Computed values

r2SCAN gives Pt2FeSc (space group P4/mmm) an elastic constant (C11) of 252 GPa, an elastic constant (C12) of 124 GPa, an elastic constant (C13) of 142 GPa, an elastic constant (C33) of 276 GPa, an elastic constant (C44) of 96.9 GPa and an elastic constant (C66) of 64.3 GPa.
r2SCAN gives PtRuMoW (space group Pmmm) an elastic constant (C44) of 208 GPa, an elastic constant (C55) of 217 GPa and an elastic constant (C66) of 270 GPa.
r2SCAN predicts that RuInSr2O6 (space group P2_1/c) has an elastic constant (C11) of 245 GPa, an elastic constant (C12) of 125 GPa, an elastic constant (C13) of 120 GPa, an elastic constant (C22) of 240 GPa, an elastic constant (C23) of 99.4 GPa and an elastic constant (C33) of 265 GPa.
r2SCAN predicts that CdSiAsP (space group I2_12_12_1) has an elastic constant (C11) of 114 GPa, an elastic constant (C12) of 53.7 GPa, an elastic constant (C13) of 60.5 GPa, an elastic constant (C22) of 116 GPa, an elastic constant (C23) of 60.8 GPa and an elastic constant (C33) of 98.4 GPa.
r2SCAN gives Ti2ZrO6 (space group P1) an elastic constant (C24) of 3.9 GPa, an elastic constant (C25) of 34.0 GPa, an elastic constant (C26) of -3.1 GPa, an elastic constant (C34) of -0.3 GPa, an elastic constant (C35) of 13.2 GPa and an elastic constant (C36) of -4.8 GPa.
r2SCAN predicts that ZnPt6Ti (space group P4/mmm) has an elastic constant (C11) of 349 GPa, an elastic constant (C12) of 192 GPa, an elastic constant (C13) of 199 GPa, an elastic constant (C33) of 342 GPa, an elastic constant (C44) of 116 GPa and an elastic constant (C66) of 118 GPa.
r2SCAN predicts that Pt3Ca2Si (space group P6_3/mmc) has an elastic constant (C11) of 260 GPa, an elastic constant (C12) of 80.1 GPa, an elastic constant (C13) of 77.6 GPa, an elastic constant (C33) of 226 GPa and an elastic constant (C44) of 38.2 GPa.
r2SCAN predicts that La2SrF8 (space group Cm) (remark: elastically unstable) has an elastic constant (C44) of 18.2 GPa, an elastic constant (C55) of 22.2 GPa, an elastic constant (C66) of 5.3 GPa, an elastic constant (C15) of 1.0 GPa, an elastic constant (C25) of 4.1 GPa and an elastic constant (C35) of -5.2 GPa.